Calculated properties

[HSE06 hybrid DFT] KAgZn3S4 (Cm, no. 8): maximum phonon frequency at Γ (simulation cell) = 346.1 cm⁻¹